r2SCAN run on Gd2Be2GeO7 (P-421m, tetragonal), temp. 600 K finished: frequency below which heat is carried (50%) = 52 cm-1, frequency below which heat is carried (90%) = 223 cm-1
r2SCAN run on Ta6MoW4Fe (Imm2) finished: energy of formation = -0.07 eV/atom
r2SCAN run on Hf2Ti4In2N (I4/mmm) finished: states at Fermi level with spin-orbit coupling = 0.74 per eV per atom
r²SCAN shifted to the HSE06 gap run on Ca2Cu(PO4)2 (C2/m, monoclinic) finished: refractive index at long wavelengths = 1.65, electronic permittivity = 2.73, refractive index at 589 nm = 1.67, birefringence at long wavelengths = 0.071, birefringence at 589 nm = 0.088, Abbe number = 43
r²SCAN shifted to the HSE06 gap run on NaNd2RuO6 (P21/c) finished: refractive index at long wavelengths = 2.21, electronic permittivity = 4.89, refractive index at 589 nm = 2.32, birefringence at long wavelengths = 0.059, birefringence at 589 nm = 0.066, Abbe number = 12
r²SCAN+rVV10 run on Sr2RhIr (Cm) finished: field gradient Vzz (Rh) = 3.83 ×10²¹ V/m², field gradient's asymmetry (Rh) = 0.86
r2SCAN run on Ag14AuIn (Amm2, orthorhombic) finished: nearest neighbours (Ag–Ag) = 2.88 Å, nearest neighbours (Au–In) = 2.90 Å
r2SCAN run on Fe4Co3 (R-3m) finished: plasma frequency = 6.50 eV, rms Fermi velocity = 6.68 ×10⁵ m/s, resistivity times mean free path = 10.1 ×10⁻¹⁶ Ω m², lowest plasma frequency = 6.30 eV, highest plasma frequency = 6.59 eV, resistivity times mean free path along best axis = 9.58 ×10⁻¹⁶ Ω m²
r2SCAN run on CaMgSe2 (R-3m) finished: rms displacement along one axis at 298 K (Ca) = 0.095 Å, rms displacement along one axis at 298 K (Mg) = 0.111 Å, rms displacement along one axis at 298 K (Se) = 0.089 Å
r²SCAN+U run on Cr2W3O12 (R-3, rhombohedral) finished: nearest neighbours (W–O) = 1.77 Å, nearest neighbours (Cr–O) = 1.95 Å
r²SCAN+rVV10 run on CsHgIn2Br8 (R-3, rhombohedral) finished: field gradient Vzz (Cs) = -2.58 ×10²¹ V/m², field gradient's asymmetry (Cs) = 0.01, quadrupole coupling size (Cs) = 0.214 MHz, highest NQR line (Cs) = 0.046 MHz, field gradient Vzz (In) = -0.43 ×10²¹ V/m², field gradient's asymmetry (In) = 0.14
r2SCAN run on La3Pt13B2 (P6/mmm, hexagonal) finished: interband ε2 (3 eV) = 15, interband ε2 (5 eV) = 7.4
r²SCAN+rVV10 shifted to the HSE06 gap run on AuSe4S2Br2 (P-1, triclinic) finished: calculated onset above band gap = 0.12 eV, onset of direct absorption at 10 per μm = 1.11 eV, direct absorption at 589 nm = 14 per μm, efficiency of an ideal solar cell 0.5 μm thick by direct absorption = 19.0 %
r2SCAN run on Mg4CdS5 (I-4m2, tetragonal) finished: net moment = 0.00 μB/atom
HSE06 run on Sr2RhTaO6 (I4/m, tetragonal), H_i center finished: transition level above valence band (+1/0) = 2.43 eV, transition level below conduction band (+1/0) = 0.59 eV
r²SCAN+U run on SrMn(AsO4)2 (C2/m, monoclinic) finished: gap slope with pressure = 36.8 meV/GPa, calculated gap slope with log volume = -2.30 eV, calculated least direct gap slope with log volume = -2.05 eV, log moment slope with log volume = 0.21, hydrostatic bulk modulus = 62.4 GPa
PET-MAD-S 1.6 (machine-learned potential) run on Cs2SnF2Br2Cl2 (Fmmm, orthorhombic) finished: volume = 31.0 Å³/atom
r²SCAN+U+rVV10 run on C12H20Ca2CuN6O22 (P-1, triclinic) finished: nearest neighbours (Ca–O) = 2.30 Å
r2SCAN run on CaLa3Pt2 (Pmc21, orthorhombic) finished: field gradient Vzz (Ca) = 0.71 ×10²¹ V/m², field gradient's asymmetry (Ca) = 0.70, quadrupole coupling size (Ca) = 0.699 MHz, highest NQR line (Ca) = 0.142 MHz
PBEsol+DMFT run on Sc3RhGaAl2Sn2 (Amm2, orthorhombic) finished: largest lasting moment of a d shell in the paramagnet = 0.000 μB, largest instantaneous moment of a d shell = 1.163 μB, mass enhancement of the quasiparticles = 1.009
r2SCAN run on K3Zr(SO4)F5·H2O (P21/c, monoclinic) finished: electron density of states mass = 20 m_e, effective density of conduction states at 300 K = 2.3e+21 per cm³, distance to the next conduction band = 0.00 eV, hole density of states mass = 30 m_e, effective density of valence states at 300 K = 4.1e+21 per cm³, distance to the next valence band = 0.00 eV
RPA+ on HSE06's orbitals run on magnesium oxide (MgO), vacancy-mediated Sc diffusion on the Mg sublattice, rock-salt, singly negative (remark: this method missed its lab check) finished: migration barrier (in all three dimensions) = 3.02 eV
r2SCAN run on LaY2Si4 (Immm, orthorhombic) finished: shear modulus = 64.5 GPa, Young's modulus = 157 GPa, Poisson ratio = 0.22, density = 4.71 g/cm³, hydrostatic bulk modulus = 92.4 GPa, universal anisotropy index = 0.42
r²SCAN with spin–orbit coupling run on Zn4P6ON12 (I-43m, cubic), holes finished: highest power factor over relaxation time (300 K) = 24 ×10¹⁰ W/(m K² s), highest power factor over relaxation time (600 K) = 34 ×10¹⁰ W/(m K² s), highest power factor over relaxation time (900 K) = 38 ×10¹⁰ W/(m K² s)